DFT results

## hexagonal B2 Ir3 Sm1 in P6/mmm
r²SCAN results
average partial charge on samarium by Bader partitioning: 1.67 e
average partial charge on iridium by Bader partitioning: -0.58 e
average partial charge on boron by Bader partitioning: 0.03 e

## rhombohedral Co3 Ni1 Sc2 in R-3m
r²SCAN results
Sc 3d orbital occupancy per atom: 2.0
occupied Sc 3d band centre relative to E_F: -2.24 eV
Co 3d orbital occupancy per atom: 7.8
occupied Co 3d band centre relative to E_F: -2.48 eV
Ni 3d orbital occupancy per atom: 8.9
occupied Ni 3d band centre relative to E_F: -2.04 eV

## rhombohedral Bi2 C2 K4 O13 Si2 in R-3m
r²SCAN+rVV10 results
enthalpy of formation: -2.08 eV per atom

## CuHgInTe3 in Cm, holes
HSE06 + spin-orbit coupling results
Seebeck coefficient at 600 K and a carrier concentration of 1e+18 cm⁻³: 344 uV/K
Seebeck coefficient at 600 K and a carrier concentration of 1e+19 cm⁻³: 318 uV/K
Seebeck coefficient at 600 K and a carrier concentration of 1e+20 cm⁻³: 156 uV/K
Seebeck coefficient at 600 K and a carrier concentration of 1e+21 cm⁻³: 58 uV/K

## orthorhombic Ag1 Cu1 S1 in Pnma
r²SCAN + spin-orbit coupling results
remark: The undoped crystal's own electrons and holes change the coefficient by 10 μV/K or more up to 10¹⁸ per cm³ at 600 K and up to 10¹⁹ at 900 K, and the second set's often at heavier doping and lower temperature too. Those values, of which some even have their sign reversed, hang on the gap, and on giving electrons and holes the same relaxation time. r2SCAN usually makes a gap too narrow
300 K conductivity-to-relaxation-time ratio (undoped): 7.8e-06 ×10¹⁸ per Ω m s
600 K conductivity-to-relaxation-time ratio (undoped): 0.015 ×10¹⁸ per Ω m s
900 K conductivity-to-relaxation-time ratio (undoped): 0.26 ×10¹⁸ per Ω m s

## orthorhombic Ag1 Ba1 Si1 in Immm
r²SCAN results
nearest-neighbour spacing d(Si–Si): 2.33 Å
nearest-neighbour Ag–Si distance: 2.56 Å
nearest-neighbour Ba–Ag distance: 3.47 Å

## Au5Sn on a ZnO(0001) substrate
r²SCAN with HSE06 band edges results
remark: this method failed its lab check
electron Schottky barrier: -0.01 eV
hole Schottky barrier: 2.50 eV

## monoclinic Cr1 S3 V1 in P21/m, calculated at 600 K
r²SCAN results
a-axis lattice thermal conductivity: 4.0 W/mK
lattice contribution to the b-axis thermal conductivity: 7.9 W/mK
c-axis lattice thermal conductivity: 3.5 W/mK

## orthorhombic Be1 Ga1 Mg1 in Pnma
r²SCAN results
enthalpy of formation: 0.01 eV per atom

## ZrOS in P213, (210) surface, ending in O over O and S
r²SCAN results
filled surface-state position with respect to the VB maximum: 0.37 eV
half the trace of the surface stress tensor (tensile positive): 1.6 N/m

## M-Nb2O5 in I4/mmm
r²SCAN results
Δa/a (%) per 1% ΔV/V: 0.37
axial strain ε_c (%) at a volume strain of 1%: 0.26

## KVHBP2O9 in P-1
r²SCAN+U results
effective density of states in the valence band at 300 K: 3.4e+20 cm⁻³
valence-band separation E_v1 − E_v2 within the VBM spin channel: 0.06 eV
separation of the valence-band edges of the two spin channels: 1.79 eV